ScGaN2 (space group Pna21) by r²SCAN with independent particles and HSE06's gap → Abbe number 23.7, polarization-dependent absorption edge shift 0.20 eV, IPA optical dielectric constant 5.41, photovoltaic efficiency limit for an absorber thickness of 500 nm 0.0 %, optical absorption coefficient α at 589 nm 0.00 per μm